formula & symmetry & system & functional & remark & result \\
\hline
Na2CaRhSi & P4/nmm & - & r²SCAN, for the best-conducting or the mean polarisation & - & E$_{pl}$ of the lowest plasmon mode (best-conducting or average polarization) 6.19 eV \\
Mg$_{3}$TiC & P4/mmm, no. 123 & - & r²SCAN, for the best-conducting or the mean polarisation & - & E$_{pl}$ of the lowest plasmon mode (best-conducting or average polarization) 11.43 eV \\
CuZnGe & F-43m, no. 216 & - & r²SCAN, for the best-conducting or the mean polarisation & above a zero of ε1 at 2.07 eV that is too damped to count & E$_{pl}$ of the lowest plasmon mode (best-conducting or average polarization) 15.45 eV \\
CaCuSb2 & P4/nmm & - & r²SCAN+rVV10, for the best-conducting or the mean polarisation & - & E$_{pl}$ of the lowest plasmon mode (best-conducting or average polarization) 2.53 eV \\
Mg$_{2}$PtZn & Fm-3m, no. 225 & - & r²SCAN+rVV10, for the best-conducting or the mean polarisation & - & E$_{pl}$ of the lowest plasmon mode (best-conducting or average polarization) 14.32 eV \\
TiTaS$_{4}$ & P2/m, no. 10 & wavelength: 633, thickness: 10 & r²SCAN, for the best-conducting or the mean polarisation & - & E$_{pl}$ of the lowest plasmon mode (best-conducting or average polarization) 8.01 eV; interband onset energy (interband ε₂ = 1, best-conducting or average polarisation) 0.55 eV \\
Sr$_{2}$NiCu$_{3}$Ga$_{2}$ & R3m, no. 160 & wavelength: 633, thickness: 10 & r²SCAN+rVV10, for the best-conducting or the mean polarisation & above a zero of ε1 at 3.58 eV that is too damped to count & E$_{pl}$ of the lowest plasmon mode (best-conducting or average polarization) 11.71 eV \\
monoclinic Nb$_{6}$C$_{5}$ & C2/m, no. 12 & - & r²SCAN, for the best-conducting or the mean polarisation & above a zero of ε1 at 0.99 eV that is too damped to count & E$_{pl}$ of the lowest plasmon mode (best-conducting or average polarization) 23.03 eV \\